Simulation summary

GaAlP₂ [P4̄m2, tetragonal] by r2SCAN meta-GGA => volume of the conventional unit cell 81.48 Å³, number of formula units Z 1
Nb₃N₅ [Pnma, orthorhombic] by r2SCAN meta-GGA => volume of the conventional unit cell 318.7 Å³, number of atoms in the cell 32